DFT results

We ran Boltzmann equation in r2SCAN+rVV10 on Tl2BaTe2 (R-3m) (temperature: 300) and found that its mean lattice thermal conductivity in r2SCAN with dispersion forces at 300 K is 0.68 W/(m K), its lattice thermal conductivity in its worst direction at 300 K by the Boltzmann equation in r2SCAN is 0.67 W/(m K), its ratio of the best direction's lattice thermal conductivity to the worst's at 300 K by the Boltzmann equation in r2SCAN is 1.05, its mean width of the phonons, as a share of their frequency, at 300 K by the Boltzmann equation in r2SCAN is 5.40 % and its share of the lattice thermal conductivity that is tunnelling between modes at 300 K by the Boltzmann equation in r2SCAN is 16.00 %.